DFT results

Formula & Space group & Functional & Result \\
\hline
NpBi$_{2}$Tl$_{3}$Se$_{6}$ & C2/m, No. 12 & r2SCAN+rVV10 & sizes of spin moments (with spin-orbit coupling, Np) 3.54 μB \\
UBa$_{2}$Na$_{3}$Se$_{6}$ & C2/m, No. 12 & r2SCAN+rVV10 & sizes of spin moments (with spin-orbit coupling, U) 1.22 μB \\
WAg$_{3}$Br$_{2}$Cl$_{6}$ & C2/m, No. 12 & r2SCAN+U+rVV10 & sizes of spin moments (with spin-orbit coupling, W) 1.10 μB; net spin moment (with spin-orbit coupling) 0.97 μB per formula unit \\
PuCs$_{2}$Br$_{4}$Cl$_{2}$ & C2/m, No. 12 & r2SCAN+rVV10 & sizes of spin moments (with spin-orbit coupling, Pu) 3.71 μB \\
V$_{3}$Tl$_{2}$CsF$_{12}$ & R$\bar{3}$m, No. 166 & r2SCAN+U & sizes of spin moments (with spin-orbit coupling, V) 1.52 μB; net spin moment (with spin-orbit coupling) 6.00 μB per formula unit \\
OsMnTl$_{2}$O$_{6}$ & Fm$\bar{3}$m, No. 225 & r2SCAN+U & sizes of spin moments (with spin-orbit coupling, Mn) 4.25 μB \\
PtNi$_{2}$La & R$\bar{3}$m, No. 166 & r2SCAN meta-GGA & sizes of spin moments (with spin-orbit coupling, Ni) 0.26 μB; net spin moment (with spin-orbit coupling) 0.41 μB per formula unit \\
Pt$_{6}$WMg & P4/mmm, No. 123 & r2SCAN meta-GGA & sizes of spin moments (with spin-orbit coupling, W) 0.00 μB \\
RuHgCsBr$_{6}$ & C2, No. 5 & r2SCAN+rVV10 & sizes of spin moments (with spin-orbit coupling, Ru) 0.74 μB; net spin moment (with spin-orbit coupling) 0.99 μB per formula unit \\
NaPuSn2Cl8 & P-1 & r2SCAN+rVV10 & sizes of spin moments (with spin-orbit coupling, Pu) 4.54 μB; net spin moment (with spin-orbit coupling) 4.86 μB per formula unit \\
PuIn$_{2}$LaTe$_{4}$ & P2/m, No. 10 & r2SCAN+rVV10 & sizes of spin moments (with spin-orbit coupling, Pu) 4.84 μB \\
Al$_{2}$Ir$_{2}$CoFeZr$_{2}$ & P$\bar{4}$m2, No. 115 & r2SCAN meta-GGA & sizes of spin moments (with spin-orbit coupling, Co) 1.46 μB \\
IrCrHgO$_{6}$ & C2, No. 5 & r2SCAN meta-GGA & sizes of spin moments (with spin-orbit coupling, Cr) 1.66 μB; sizes of spin moments (with spin-orbit coupling, Ir) 0.72 μB \\
AuFeBr$_{5}$ & C2/c, No. 15 & r2SCAN+U+rVV10 & sizes of spin moments (with spin-orbit coupling, Fe) 3.82 μB \\
rhombohedral EuHf(BO$_{3}$)$_{2}$ & R$\bar{3}$ & r2SCAN meta-GGA & sizes of spin moments (with spin-orbit coupling, Eu) 6.76 μB; net spin moment (with spin-orbit coupling) 6.98 μB per formula unit \\
PaHgTl$_{2}$I$_{6}$ & R3, No. 146 & r2SCAN+rVV10 & sizes of spin moments (with spin-orbit coupling, Pa) 0.95 μB; net spin moment (with spin-orbit coupling) 0.94 μB per formula unit \\
RuRh2Pt3 & P21/m & r2SCAN meta-GGA & sizes of spin moments (with spin-orbit coupling, Ru) 0.42 μB \\
GaMn$_{4}$Ta & F$\bar{4}$3m, No. 216 & r2SCAN meta-GGA & sizes of spin moments (with spin-orbit coupling, Mn) 2.30 μB \\
GaPtMg$_{2}$Ba & P4/mmm, No. 123 & r2SCAN meta-GGA & sizes of spin moments (with spin-orbit coupling, Ba) 0.18 μB; net spin moment (with spin-orbit coupling) 0.89 μB per formula unit \\
CrTlLi$_{2}$Br$_{6}$ & R3, No. 146 & r2SCAN+U+rVV10 & sizes of spin moments (with spin-orbit coupling, Cr) 2.93 μB; net spin moment (with spin-orbit coupling) 3.00 μB per formula unit \\
Sn$_{3}$Pd$_{2}$CoMg$_{3}$ & P$\bar{6}$2m, No. 189 & r2SCAN meta-GGA & sizes of spin moments (with spin-orbit coupling, Co) 0.97 μB \\
RhNiTeO$_{6}$ & P4$_{2}$nm, No. 102 & r2SCAN+U & sizes of spin moments (with spin-orbit coupling, Ni) 1.71 μB; sizes of spin moments (with spin-orbit coupling, Rh) 0.51 μB; net spin moment (with spin-orbit coupling) 2.99 μB per formula unit \\
Fr4CuSb2Cl12 & C2/m & r2SCAN+rVV10 & sizes of spin moments (with spin-orbit coupling, Cu) 0.28 μB; net spin moment (with spin-orbit coupling) 0.50 μB per formula unit \\
Na3SrEu2Sb2As & Amm2 & r2SCAN+rVV10 & sizes of spin moments (with spin-orbit coupling, Eu) 6.87 μB; net spin moment (with spin-orbit coupling) 13.95 μB per formula unit \\